DFT results

r2SCAN with HSE06 band edges run on ordered In₀.₅Al₀.₅P (P4̄m2), P-on-Al antisite defect (PAl) finished: PL band width W(300 K) for hole capture by the 0 state = 0.30 eV
r2SCAN with HSE06 band edges run on BaO₂Zn (P3₁21), O vacancy (VO) (remark: further charges may be stable) finished: PL band width W(300 K) for hole capture by the +1 state = 0.58 eV
r2SCAN with HSE06 band edges run on BiO₁₉Ta₇ (P6̄c2), Ta-on-Bi antisite defect (TaBi) finished: PL band width W(300 K) for hole capture by the +1 state = 0.58 eV
r2SCAN with HSE06 band edges run on normal spinel Mg₂O₄Ti, N-on-O substitution (NO) finished: emission bandwidth at 300 K for electron capture by a center of charge 0 = 0.67 eV
HSE06 hybrid DFT run on alpha-N₄Si₃, interstitial Mg atom (Mgᵢ) (remark: further charges may be stable) finished: PL band width W(300 K) for hole capture by the +1 state = 0.66 eV
r2SCAN+rVV10 with HSE06 band edges run on As₂₂Ba₁₃Si₆Sn₈ (I4̄2m), In-on-Sn substitution (InSn) (remark: further charges may be stable) finished: emission bandwidth at 300 K for electron capture by a center of charge 0 = 0.27 eV
r2SCAN with HSE06 band edges run on CMgN₂ (P6₃/mmc), Cu-on-Mg substitution (CuMg) finished: emission bandwidth at 300 K for electron capture by a center of charge 0 = 0.67 eV
r2SCAN with HSE06 band edges run on TiO2-II (Pbcn), N on O's site (remark: further charges may be stable) finished: emission bandwidth at 300 K for electron capture by a center of charge 0 = 0.60 eV